Compound & Symmetry & Functional & Unit cell volume [Å³] & Number of formula units Z \\
\hline
CdB2H8 & P42nm & PET-OMat-S+D3(BJ) (machine-learned potential) & 205.7 & 2 \\